Computed values

According to r2SCAN+rVV10 shifted to the HSE06 gap, Li2PaTe3 (C2/m) has a refractive index at 589 nm (perpendicular to the ab plane) of 2.77, a refractive index at 589 nm (along a) of 2.86 and a refractive index at 589 nm (along b) of 2.86. At the r2SCAN with spin–orbit coupling level, electrons in the conduction band of Ba4Zr3TiO12 (P4/mmm) shows a Seebeck coefficient at 900 K (doping 1e+18 per cm³) of -572 μV/K, a Seebeck coefficient at 900 K (doping 1e+19 per cm³) of -374 μV/K and a Seebeck coefficient at 900 K (doping 1e+20 per cm³) of -177 μV/K. At the HSE06 with spin–orbit coupling level, electrons in the conduction band of Mg7Si8O22(O2) (C2/m) shows a Seebeck coefficient at 900 K (doping 1e+18 per cm³) of -701 μV/K, a Seebeck coefficient at 900 K (doping 1e+19 per cm³) of -503 μV/K, a Seebeck coefficient at 900 K (doping 1e+20 per cm³) of -303 μV/K and a Seebeck coefficient at 900 K (doping 1e+21 per cm³) of -88 μV/K. According to HSE06, Li3N (lithium nitride) (Pm-3m) has a calculated smallest direct gap of 2.571 eV. According to r2SCAN with HSE06 band edges, Zr_Sc in calcium ferrite-type strontium scandate (growth environment most conducive to this defect, lattice site 4c (0.08, 0.25, 0.89)) (remark: further charges may be stable) has a formation energy with Fermi level in mid gap of -1.42 eV. At the r²SCAN level, Ag2CdGeSeTe3 (Cm) (+2% uniaxial strain along [100], other dimensions held) shows a lowest optical phonon at the zone centre (negative if imaginary) of 28.70 cm⁻¹. According to r²SCAN, monoclinic Ga2S3 (Cc) has a mean static permittivity of 9.3, a mean polar phonon of 33 meV and a mean phonon of 28 meV. As measured, Ga2S3 (γ, F-43m) has a static permittivity of 7.5 (298 K, infrared reflectivity). At the HSE06 with spin–orbit coupling level, electrons in the conduction band of SrCuTaS4 (P21/m) shows a Seebeck coefficient at 900 K (doping 1e+18 per cm³) of -778 μV/K, a Seebeck coefficient at 900 K (doping 1e+19 per cm³) of -579 μV/K, a Seebeck coefficient at 900 K (doping 1e+20 per cm³) of -381 μV/K and a Seebeck coefficient at 900 K (doping 1e+21 per cm³) of -185 μV/K. According to HSE06, RhBiSe (P213) (at 10 GPa) (remark: without LO-TO splitting) has a highest zone-center phonon frequency of 269 cm-1. According to LDA, Ga2TeS (P-3m1) (P-3m1 configuration, 0% heteroatomic pairs) has a volume of 24.6 Å³/atom. According to HSE06, N_O–Ga_Zr in monoclinic zirconium oxide (remark: Ga_Zr–N_O(+6) may not be converged) has a net spin moment (charge +6) of 0 μB. According to r²SCAN, hcp elemental silver (P63/mmc) (temp. 300 K) has a frequency below which heat is carried (50%) of 82 cm-1 and a frequency below which heat is carried (90%) of 121 cm-1. At the r²SCAN level, Zr2AsTe (P63/mmc) shows a states at Fermi level with spin-orbit coupling of 0.42 per eV per atom. At the r2SCAN+U+rVV10 level, FeI3Cl4 (Imm2) shows a volume of 36.3 Å³/atom. At the r2SCAN+rVV10 level, YHCl2 (P63/mmc) shows an energy above hull of 0.0 meV/atom, a cohesive energy of 4.44 eV/atom and a density of 3.43 g/cm³. At the HSE06 with spin–orbit coupling level, electrons in the conduction band of CuGa3As2Se2 (P-4m2) shows a highest power factor over relaxation time (300 K) of 3.0 ×10¹⁰ W/(m K² s), a highest power factor over relaxation time (600 K) of 11 ×10¹⁰ W/(m K² s) and a highest power factor over relaxation time (900 K) of 25 ×10¹⁰ W/(m K² s).